First-principles data

crystal; symmetry; method; remark; result
NiPt2Ta; I4/mmm; r2SCAN; -; "cell volume V 115.8 Å³; number of formula units Z 2"
AuInSn; P63mc; LDA; -; "cell volume V 140.0 Å³; number of formula units Z 2"
FeHf5S6; P-31m; PBEsol; not the ground state; "cell volume V 194.0 Å³; number of atoms in the cell 12"
half-Heusler BiLuPt; -; SCAN; -; "cell volume V 282.6 Å³; number of formula units Z 4"